According to r2SCAN, Ba<sub>2</sub>MgO<sub>3</sub> (space group Immm) has a conventional cell volume of 211.8 Å³, a number of formula units Z of 2 and a volume per atom of 17.65 Å³.